Simulation summary

| compound | symmetry | method | energy relative to the C2/m structure [meV/atom] |
|---|---|---|---|
| InLuO<sub>3</sub> | P6<sub>3</sub>/mmc | PBE | -16.73 |